r2SCAN+rVV10 predicts that Na(H₂SO₄)₃(HSO₄) (space group P1, triclinic) has a shear modulus of 11.4 GPa, a Young's modulus of 28.9 GPa, a Poisson ratio of 0.27, a density of 2.28 g/cm³, a hydrostatic bulk modulus of 19.5 GPa and a universal anisotropy index of 1.8. r2SCAN+rVV10 predicts that P63/mmc Hf(0001) on Fd-3m LaPt2(111) has a work of separation of 3.44 J/m², a shortest distance across of 2.74 Å and a contact potential of 0.711 eV.